{"compound": "Al3In2P5", "space_group": "R3m", "system": "(11-20)-oriented surface, slab thickness = 8.0 Å", "method": "optB88-vdW", "surface ionization energy [eV]": 5.7}
{"compound": "Ag2AlGaSe4", "space_group": "I-4", "system": "(101)-oriented surface, terminated by Ag over Se, Ag, Se and Al, from the bulk band edges", "method": "r²SCAN+rVV10", "surface ionization energy [eV]": 5.7}
{"compound": "AsLi2NaO4", "space_group": "Pmn2_1", "system": "(010)-oriented surface", "method": "r²SCAN", "surface ionization energy [eV]": 6.5}
{"compound": "Y5GaS9", "space_group": "P-1", "system": "(001) surface, ending in S over S and Y, from the bulk band edges", "method": "HSE06", "surface ionization energy [eV]": 6.3}